First-principles data

Within r²SCAN with HSE06 band edges, O vacancy in BiSnSbO6 in P312 (in the growth that favours it most) (remark: further charges may be stable) is found to have a formation energy with Fermi level at valence band top (charge +2) of -1.50 eV, a formation energy with Fermi level at valence band top (charge +1) of 0.17 eV, a formation energy with Fermi level at valence band top (charge 0) of 1.51 eV, a formation energy with Fermi level at valence band top (charge -1) of 4.57 eV and a formation energy with Fermi level at valence band top (charge -2) of 7.50 eV.

A magnesium-on-aluminum substitution in Sr2GaAlSe5 in Cmc2_1 (under the most favorable growth conditions for the defect) was studied in r²SCAN+rVV10 with HSE06 band edges (remark: further charges may be stable), where its formation energy with Fermi level at valence band top (charge +1) equals 0.58 eV, its formation energy with Fermi level at valence band top (charge 0) equals 0.24 eV and its formation energy with Fermi level at valence band top (charge -1) equals 0.63 eV.